DFT results

We ran PET-OMat-S (machine-learned potential) on germanium monotelluride (space group Pnma) and found that its cell volume V (8 atoms) is 226.5 Å³ and its volume per atom is 28.31 Å³.